DFT results

formula  symmetry  method  total DOS at the Fermi energy calculated with SOC [per eV per atom]
Ti2Pd5Au  Pbam  r²SCAN  0.80